Simulation summary

FeRu2LaO6 (R3) was studied in r2SCAN, where its optical reflectivity at a wavelength of 589 nm equals 23.99 %, its refractive index at a wavelength of 589 nm equals 2.471, its k at 589 nm equals 0.978, its refractive index at a wavelength of 193 nm equals 2.023 and its k at 193 nm equals 1.385. Al2Ni4IrRuC (P4mm) (1 + 1 superlattice) was studied in SCAN+rVV10, where its optical reflectivity at a wavelength of 589 nm equals 57.85 %, its refractive index at a wavelength of 589 nm equals 2.635, its k at 589 nm equals 3.434, its refractive index at a wavelength of 193 nm equals 2.104 and its k at 193 nm equals 1.635.